| Formula | Space group | Method | Result |
|---|---|---|---|
| ZrTiCuZn | Pma2 | r²SCAN | net magnetization 0.19 T; spin polarisation P(E_F) -26 % |
| Ta3W(PO4)6 | R3 | r²SCAN+U | net magnetization 0.072 T |
| Ti4CuAlC2 | P-6m2 | r²SCAN | net magnetization 0.068 T; spin polarisation P(E_F) -11 % |
| Pd-Au compound Pd2Au | C2/c, no. 15 | r²SCAN | net magnetization 0.079 T; spin polarisation P(E_F) -55 % |
| NiPd12Pt3 | P4/mmm | r²SCAN | net magnetization 0.33 T; spin polarisation P(E_F) -51 % |
| cerium protactinium oxide CePaO4 | I4_1/amd, no. 141 | r²SCAN | net magnetization 0.14 T; spin polarisation P(E_F) 90 % |
| potassium europium bismuth antimonide K2Eu2BiSb | P4mm, no. 99 | r²SCAN+rVV10 | net magnetization 0.65 T |
| Mn2Co5SiB2 | P4/mbm | r²SCAN | net magnetization 1.14 T; spin polarisation P(E_F) 26 % |